## a-Er0.6Al0.4O1.09N0.27 gate dielectric on GaN
r2SCAN with hybrid band edges results
remark: a learned potential made the glass; this method failed a lab check: barrier for electrons; 4f levels left out
conduction band offset (CBO, Er0.6Al0.4O1.09N0.27 minus GaN): 1.287 eV

## film of Im-3m Nb(110) on Pnma LaYO3(100)
r2SCAN+rVV10 with HSE06 band edges results
remark: this method failed a lab check: a barrier's change between two metals on one substrate
electron Schottky barrier: 2.32 eV
hole Schottky barrier: 4.03 eV